DFT results

Within DFT-r2SCAN, Sr8RhGa2 (space group C2/m) is found to have a minimum Sr–Rh interatomic distance of 3.12 Å and a minimum Sr–Ga interatomic distance of 3.23 Å.
Y4MgS7 (space group Cm) was studied in DFT-r2SCAN, where its minimum Mg–S interatomic distance equals 2.54 Å and its minimum Y–S interatomic distance equals 2.66 Å.
Y10B2Br15 (space group P-1) was studied in r²SCAN+rVV10, where its minimum Y–B interatomic distance equals 2.47 Å and its minimum Y–Br interatomic distance equals 2.83 Å.
Within DFT-r2SCAN, Sr2BiAlS5 (space group Cmc21) is found to have a minimum Al–S interatomic distance of 2.21 Å, a minimum Bi–S interatomic distance of 2.60 Å and a minimum Sr–S interatomic distance of 3.01 Å.
Within DFT-r2SCAN, Hf3Ni2Cu3 (space group P-62m) is found to have a minimum Hf–Ni interatomic distance of 2.59 Å and a minimum Ni–Cu interatomic distance of 2.60 Å.
Within r²SCAN+rVV10, Ag4Sn3Se8 (space group R-3m) is found to have a minimum Ag–Se interatomic distance of 2.53 Å, a dNN(Ag–Ag) of 2.72 Å and a minimum Sn–Se interatomic distance of 2.72 Å.
Na2SnSiO4(CO3) (space group P21/m) was studied in DFT-r2SCAN, where its minimum C–O interatomic distance equals 1.24 Å, its minimum Si–O interatomic distance equals 1.62 Å, its minimum Sn–O interatomic distance equals 2.02 Å and its minimum Na–O interatomic distance equals 2.25 Å.
Within r²SCAN+U+rVV10, CsV2Br6 (space group C2/m) is found to have a minimum V–Br interatomic distance of 2.58 Å and a minimum Cs–Br interatomic distance of 3.56 Å.
Within DFT-r2SCAN, BaRh4S8 (space group C2/m) is found to have a minimum Rh–S interatomic distance of 2.28 Å and a minimum Ba–S interatomic distance of 3.11 Å.
Cs3Ag2PuCl8 (space group C2/m) was studied in r²SCAN+U, where its minimum Ag–Cl interatomic distance equals 2.39 Å, its minimum Pu–Cl interatomic distance equals 2.70 Å and its minimum Cs–Cl interatomic distance equals 3.24 Å.
Within DFT-r2SCAN, LaNi4Sn12 (space group Im-3) is found to have a minimum Ni–Sn interatomic distance of 2.55 Å and a minimum La–Sn interatomic distance of 3.47 Å.
Within DFT-r2SCAN, UAs2 (space group Pnma) is found to have a dNN(As–As) of 2.61 Å and a minimum U–As interatomic distance of 2.93 Å.
KLaCr2O8 (space group P21/c) was studied in DFT-r2SCAN, where its minimum Cr–O interatomic distance equals 1.60 Å, its minimum La–O interatomic distance equals 2.49 Å and its minimum K–O interatomic distance equals 2.73 Å.
K2MgUS4 (space group P2/m) was studied in r²SCAN+rVV10, where its minimum U–S interatomic distance equals 2.66 Å, its minimum Mg–S interatomic distance equals 2.67 Å and its minimum K–S interatomic distance equals 3.13 Å.
CaV4S8 (space group Cm) was studied in DFT-r2SCAN, where its minimum V–S interatomic distance equals 2.21 Å and its minimum Ca–S interatomic distance equals 2.73 Å.
Within r²SCAN+U, BaAgCu2F8 (space group I-4) is found to have a minimum Cu–F interatomic distance of 1.81 Å, a minimum Ag–F interatomic distance of 2.29 Å and a minimum Ba–F interatomic distance of 2.68 Å.